tetragonal Y2MgMnC [P4/mmm] | r2SCAN | imaginary part of the interband dielectric function at 3 eV 10 | imaginary part of the interband dielectric function at 5 eV 4.8
monoclinic C12H16ClN [P21] | r2SCAN+rVV10 | hull distance 197 meV/atom | cohesive energy (E_coh) 4.61 eV per atom | crystal density 1.18 g cm⁻³